{"compound": "thio-LISICON Li4GeS4", "method": "AM05", "volume of the conventional unit cell (36 atoms) [Å³]": 671.4}
{"compound": "AsLiMn", "space_group": "P4/nmm", "method": "DFT-r2SCAN", "volume of the conventional unit cell [Å³]": 104.4, "number of atoms in the cell": 6, "volume per atom [Å³]": 17.40}
{"compound": "Br6In2NaY", "space_group": "R3", "method": "r2SCAN+rVV10", "volume of the conventional unit cell (hexagonal axes, 30 atoms) [Å³]": 995.1}
{"compound": "tetragonal lead(II) titanate", "method": "DFT-r2SCAN", "volume of the conventional unit cell (5 atoms) [Å³]": 66.20}